PtPd8As2 (space group C2/m) was studied in DFT-HSE06, where its density of states N(E) averaged over approximately EF ± 0.4 eV equals 0.463 states/eV per atom. Within DFT-r2SCAN, WNi9Ge2 (space group P4/mmm) is found to have a volume-normalised absorption cross-section of a small spherical particle in water over 400–700 nm of 12 μm²/μm³ and a volume-normalised absorption cross-section of a small spherical particle in water over 700–1350 nm of 2.7 μm²/μm³. Co2PdSn4 (space group R-3m) was studied in DFT-r2SCAN, where its rigidity modulus equals 50.0 GPa, its Young's modulus of elasticity equals 130 GPa, its Poisson's ratio σ equals 0.30, its ρ_calc equals 8.82 g/cm3, its K equals 106 GPa and its A^U equals 0.61. Mg2CoGa (space group P63/mmc) was studied in DFT-r2SCAN, where its theoretical bandgap equals 0.00 eV. ordered Ta2Ge0.5Si0.5 (space group P4/mcc) was studied in DFT-r2SCAN, where its ρλ along the worst axis equals 19.3 ×10⁻¹⁶ Ω m². Sr2CaTe3 (space group Immm) was studied in r2SCAN+rVV10, where its theoretical minimum vertical band gap in the presence of SOC equals 2.44 eV. Within r2SCAN+U, K2NaPuO5 (space group Immm) is found to have a theoretical lowest direct bandgap of 2.03 eV and a theoretical electronic band gap Eg with SOC included of 1.45 eV. (ClF2)(AsF6) (space group C2/c) was studied in r2SCAN+rVV10, where its K/G equals 2.18, its speed of sound (longitudinal) equals 2.72 km/s, its transverse sound velocity equals 1.45 km/s, its average sound speed v_avg equals 1.62 km/s, its θ_Debye equals 201 K and its minimum lattice thermal conductivity equals 0.54 W/(m K). Within r2SCAN with HSE06 band edges, the arsenic vacancy (V(As)) in BaAs2O6 (space group C2/c) (4e site at (0, 0.69, 0.25), most favorable growth conditions for the defect) is found to have an energy of defect formation with the Fermi level at the gap centre of 5.17 eV. Within r2SCAN + spin-orbit coupling, electrons in Sr2Cu2O5 (space group Pbam) (remark: The undoped crystal's own electrons and holes change the coefficient by 10 μV/K or more up to 10²¹ per cm³ at 300 K, up to 10²¹ at 600 K and up to 10²¹ at 900 K, and the second set's often at heavier doping and lower temperature too. Those values hang on the overlap, and on giving electrons and holes the same relaxation time. r2SCAN can close a real gap) is found to have a Seebeck coefficient at 900 K and a carrier concentration of 1e+18 cm⁻³ of -35 μV/K, a Seebeck coefficient at 900 K and a carrier concentration of 1e+19 cm⁻³ of -35 μV/K, a Seebeck coefficient at 900 K and a carrier concentration of 1e+20 cm⁻³ of -35 μV/K and a Seebeck coefficient at 900 K and a carrier concentration of 1e+21 cm⁻³ of -40 μV/K. BaCuPS4 (space group I-4) was studied in DFT-PBEsol, where its formation enthalpy equals -0.86 eV atom⁻¹. Mg6PtZn5 (space group P2/m) was studied in DFT-r2SCAN, where its DOS(EF) equals 0.27 per eV per atom. Within r2SCAN+rVV10 shifted to the HSE06 gap, Ba3LuCrS6 (space group R-3c) is found to have an ordinary refractive index at 589 nm of 2.49 and a c-axis refractive index at 589 nm of 2.67. Pb2ZnGe2O7 (space group P-421m) (at a pressure of 3 GPa) was studied in DFT-r2SCAN, where its volumetric change equals -3.584 %. Germanium substituting for phosphorus (Ge(P)) in HgPbP14 (space group Pnma) (multiplicity 4, Wyckoff letter c, fractional position 0.09, 0.25, 0.39) was studied in r2SCAN with HSE06 band edges (remark: further charges may be stable), where its luminescence band width at room temperature for capture of an electron by the defect with charge 0 equals 0.26 eV. Within HSE06, on the structure from r2SCAN+U, of the electrons alone, at long wavelengths, Li4Ni3Sn(PO4)4 (space group Pm) is found to have a refractive index anisotropy (Δn) of 0.049 and a refractive index of 1.762.